K2(H6TeO6)(NO3)2·2H2O (P21/c); r2SCAN; distance to the convex hull 0.0 meV per atom; cohesive energy of the solid 3.69 eV/atom; crystal density 2.44 g/cm^3; formation enthalpy with spin-orbit coupling -1.041 eV/atom